First-principles data

Al2C2NbTi3 (P3m1) by PBEsol => magnetic moment 0.00 μB/formula unit
Al4As2Se3 (R-3m) by r2SCAN+rVV10 => magnetic moment 0.00 μB/formula unit
CrMg3 (I4/mmm) by r2SCAN+rVV10 (remark: another spin order may be lower) => magnetic moment 4.28 μB/formula unit
Cl12NiTa2 (P-1) by PBEsol+SOC (remark: another spin order may be lower) => magnetic moment 2.00 μB/formula unit